First-principles data

YKSe2 (R-3m) (with the lattice vectors of KYS2) was studied in r²SCAN, where its mean electron effective mass equals 0.46 m_e.

Li2TiTeO6 (R3) was studied in revTPSS, where its mean electron effective mass equals 0.99 m_e.

Within PBE, rock-salt barium sulfide (+2% equibiaxial strain in (001), other strain components zero) (remark: doubtful) is found to have a mean electron effective mass of 0.45 m_e.

PbFCl-type BaFBr was studied in r²SCAN, where its mean electron effective mass equals 0.52 m_e.

Within PBEsol, Zn5HgTe6 (Cm) ((100) in-plane biaxial strain of -3%) is found to have a mean electron effective mass of 0.07 m_e.

wurtzite ZnO (P63mc) was studied in WC, where its mean electron effective mass equals 0.15 m_e. In experiments on it, the electron mass is 0.28 m_e (hexagonal (C6v), single crystal).

Within PBEsol+D3(BJ), GaAl2P2Sb (I-4m2) is found to have a mean electron effective mass of 0.33 m_e.

Within PBEsol, ZnK2O2 (Immm) is found to have a mean electron effective mass of 0.40 m_e.

Within GFN1-xTB (tight binding), cubic boron arsenide (F-43m) is found to have a mean electron effective mass of 0.35 m_e.

BiMg2BaAs (C2/m) was studied in LDA, where its mean electron effective mass equals 0.34 m_e.

zinc telluride (+1% axial strain in the [111] direction) was studied in PBEsol, where its mean electron effective mass equals 0.08 m_e. Experiment gives unstrained ZnTe (F-43m) an electron mass of 0.124 m_e.

Within r²SCAN, ZnPbO2 (P4mm) is found to have a mean electron effective mass of 0.53 m_e.

Within PBEsol, dicesium trisulfide (Cmc2_1) is found to have a mean electron effective mass of 0.65 m_e.

Within r²SCAN, melilite-type BeCa2Si2O7 is found to have a mean electron effective mass of 0.53 m_e.

rock-salt strontium selenide (Fm-3m) was studied in PBE, where its mean electron effective mass equals 0.38 m_e.

LiCrTeSe (R3m) was studied in r2SCAN+rVV10, where its mean electron effective mass equals 1.31 m_e.